DFT results

At the r2SCAN level, La₂Ni₃Si₂ (space group #14) shows a mean Bader effective charge QB of La of 1.44 e, a mean Bader effective charge QB of Ni of -0.69 e and a mean Bader effective charge QB of Si of -0.41 e.